{"formula": "Ti2SSeTe2", "sg": "No. 156", "xc": "BEEF-vdW", "cell volume V [Å³]": 155.7, "number of formula units Z": 1}
{"formula": "RbMgH2F", "sg": "No. 123", "xc": "LDA", "unit-cell volume [Å³]": 63.58, "number of formula units Z": 1, "volume per atom [Å³]": 12.72}
{"formula": "NbNiCd", "sg": "No. 216", "xc": "PBEsol", "unit cell volume (Z = 4) [Å³]": 206.5}
{"formula": "hexagonal FeTe", "sg": "No. 194", "xc": "PET-OMat-S (machine-learned potential)", "unit cell volume (4 atoms) [Å³]": 76.31}
{"formula": "TiGeO4", "sg": "No. 12", "xc": "r²SCAN+D3(BJ)", "unit cell volume [Å³]": 259.3, "number of atoms in the cell": 24}
{"formula": "bcc V", "xc": "PBEsol", "unit cell volume [Å³]": 25.93, "number of atoms in the cell": 2, "volume per atom [Å³]": 12.96}
{"formula": "Cs2CaFeI6", "sg": "C2/m", "xc": "r²SCAN+U+rVV10", "cell volume [Å³]": 827.6, "number of atoms in the cell": 20}
{"formula": "SrBe8Cd7Si16As32", "sg": "I-4", "xc": "r²SCANh", "unit-cell volume (Z = 2) [Å³]": 2757}